First-principles data

With r²SCAN+rVV10, we obtain for BiLa4PTe2 (space group P2/m, #10) a density of states at the Fermi level of 0.47 per eV per atom.